DFT results

According to r2SCAN meta-GGA, Tm2Mo2C3 (space group C2/m) has a Drude plasma frequency of 2.71 eV, a root mean square (RMS) electron velocity on the Fermi surface of 3.43 ×10⁵ m/s, an interconnect figure of merit ρλ of 25.9 ×10⁻¹⁶ Ω m², a lowest free-carrier plasma energy of 2.06 eV, a largest intraband plasma frequency of 3.33 eV and a resistivity × MFP along the best axis of 17.0 ×10⁻¹⁶ Ω m².